O7 Ti2 V2 in No. 12 / DFT-PBEsol / cell volume V: 262.6 Å³ / number of atoms in the cell: 22
Hf3CoN in Cmcm / DFT (r2SCAN) / cell volume V: 309.6 Å³ / number of atoms in the cell: 20
I2 Lu2 Pb1 in No. 166 / r2SCAN+D3(BJ) / cell volume V (hexagonal axes): 507.3 Å³ / number of atoms in the cell: 15 / volume per atom: 33.82 Å³
ordered RbCl0.5Br0.5 in No. 123 / PBEsol+D3(BJ) / cell volume V: 139.7 Å³ / number of atoms in the cell: 4
La2 O3 in No. 115 / DFT (r2SCAN) / cell volume V (5 atoms): 93.48 Å³ / volume per atom: 18.70 Å³
MgZnHg4S5Se in Cm / DFT (LDA) / cell volume V: 569.9 Å³ / number of atoms in the cell: 24
Ba1 Mg1 O7 Si2 Sr1 in No. 4 / DFT (r2SCAN) / cell volume V (Z = 2): 348.0 Å³
Hg3 Se4 Tl2 in No. 15 / AM05 / cell volume V: 1036 Å³ / number of formula units Z: 4
Co7Ge in Pmm2 / DFT (r2SCAN) / cell volume V (8 atoms): 88.08 Å³
Ca4U2O9 in P-3c1 / r2SCAN+U / cell volume V: 448.5 Å³ / number of formula units Z: 2 / volume per atom: 14.95 Å³
Co3 Ge3 Nb1 Ta2 in No. 46 / DFT-PBE / cell volume V (Z = 4): 513.7 Å³
In1 Lu3 O6 in No. 148 / DFT-PBEsol / cell volume V (hexagonal axes): 823.1 Å³ / number of atoms in the cell: 60
Ge2 Li1 Lu1 O6 in No. 163 / DFT (r2SCAN) / cell volume V: 202.2 Å³ / number of atoms in the cell: 20
C3 Cr2 Ta4 in No. 156 / DFT (LDA) / cell volume V (Z = 1): 108.1 Å³
ScPtSn in P-62c / DFT (r2SCAN) / cell volume V (Z = 6): 350.5 Å³ / volume per atom: 19.47 Å³
Bi1 P9 in No. 14 / hybrid DFT (HSE06) / cell volume V: 1112 Å³ / number of atoms in the cell: 40
LuAg in Pm-3m / DFT-PBE / cell volume V (2 atoms): 45.20 Å³
layered hexagonal ScN / revPBE / cell volume V (4 atoms): 55.16 Å³ / volume per atom: 13.79 Å³
Ga1 Ge3 Si4 in No. 25 / DFT (r2SCAN) / cell volume V: 171.4 Å³ / number of formula units Z: 1
Ni4 Pb1 Zn3 in No. 129 / DFT (r2SCAN) / cell volume V (Z = 2): 225.8 Å³
Be1 Cd2 S2 Se1 in No. 44 / DFT-PBEsol / cell volume V: 260.8 Å³ / number of atoms in the cell: 12 / volume per atom: 21.73 Å³
K1 Se1 Tl1 in No. 156 / r2SCAN+rVV10 / cell volume V: 101.0 Å³ / number of atoms in the cell: 3
Sn1 V3 in No. 223 / DFT (r2SCAN) / cell volume V (8 atoms): 127.0 Å³
Al1 Co2 Ir1 in No. 71 / DFT-PBEsol / cell volume V: 96.66 Å³ / number of atoms in the cell: 8 / volume per atom: 12.08 Å³